{"formula": "Li4C4Bi", "sg": "R-3m", "case": "spin-orbit: if heavy", "xc": "Eliashberg theory (on r2SCAN's linear response, with PBEsol's spin-orbit correction)", "clean-limit coherence length (r2SCAN, with any SOC correction) [nm]": 774, "product λ⟨ω²⟩ of EPC constant and mean square phonon frequency in r2SCAN, with any SOC correction [meV²]": 5236}